With PBE, we obtain for RbZrRh5As2 (space group P4/mmm, #123) a conventional cell volume (9 atoms) of 177.4 Å³.

Calculations on Zn2SnGeN4 (space group Pmn21, #31) with r2SCANh yield a conventional cell volume (16 atoms) of 196.0 Å³ and a volume per atom of 12.25 Å³.

With r2SCAN, we obtain for LaPdSn (space group Pnma) a conventional cell volume of 294.8 Å³ and a number of formula units Z of 4.

With r2SCAN+rVV10, we obtain for Ca3In2As4 (space group Pnnm, #58) a conventional cell volume of 458.6 Å³, a number of atoms in the cell of 18 and a volume per atom of 25.48 Å³.

Calculations on cadmium chloride (space group I41/amd, #141) with r2SCAN+D4 yield a conventional cell volume of 313.7 Å³ and a number of formula units Z of 4.

Calculations on CeFeRuP2 (space group I-4m2, #119) with PET-OMat-S (machine-learned potential) yield a conventional cell volume of 154.4 Å³ and a number of formula units Z of 2.

With HSE06+D3, we obtain for thiourea (space group P21/c, #14) a conventional cell volume (Z = 4) of 380.6 Å³.

Calculations on L21 Co2TiSi with r2SCAN yield a conventional cell volume (16 atoms) of 186.6 Å³.

Calculations on LiSbSe2 (space group R-3m, #166) with PET-OMat-S (machine-learned potential) yield a conventional cell volume (hexagonal axes) of 281.9 Å³ and a number of atoms in the cell of 12.

Calculations on MgAg2TiSe4 (space group I-4) with HISS yield a conventional cell volume (16 atoms) of 418.3 Å³.

With r2SCAN, we obtain for wurtzite mercury telluride a conventional cell volume (Z = 2) of 142.5 Å³.

Calculations on InBeAs (space group P63/mmc) with r2SCAN yield a conventional cell volume (6 atoms) of 124.7 Å³.

With PBE, we obtain for TiPt3Si4 (space group Pm, #6) a conventional cell volume (Z = 1) of 124.2 Å³.

Calculations on Sn2Ge3SeTe4 (space group R3m, #160) with r2SCAN yield a conventional cell volume (hexagonal axes, 30 atoms) of 869.3 Å³.

With r2SCAN, we obtain for Zr2Rh2InGa (space group Amm2) a conventional cell volume of 213.4 Å³ and a number of atoms in the cell of 12.

Calculations on NaTaBr6 (space group C2/m, #12) with rVV10 yield a conventional cell volume (16 atoms) of 493.0 Å³ and a volume per atom of 30.81 Å³.